{"formula": "K2PdAs2Se6", "sg": "No. 147", "xc": "r2SCAN + SOC", "valence-band spin splitting [meV]": 0.00, "spin-splitting coefficient αVB [eV Å]": 0.00, "conduction-electron spin splitting [meV]": 0.00, "linear spin-splitting coefficient of the conduction band [eV Å]": 0.00}
{"formula": "ZnSnF4", "sg": "No. 1", "xc": "r2SCAN + SOC", "valence-band spin splitting [meV]": 2, "conduction-electron spin splitting [meV]": 17}